First-principles data

InNiPtMg (No. 216) by PBEsol+DMFT => Sommerfeld coefficient γ 5.932 mJ/(mol K²)